{"formula": "Y2IrSe", "sg": "R-3m", "xc": "r²SCAN", "D(EF) [per eV per atom]": 0.58}
{"formula": "Mg2TiO4", "sg": "P4122", "xc": "r²SCAN", "energy above the hull (EAH) [meV/atom]": 5, "E_coh per atom [eV/atom]": 5.94, "mass density [g/cm3]": 3.55, "expt.": "density 3.52 g/cm³ (tetragonal)"}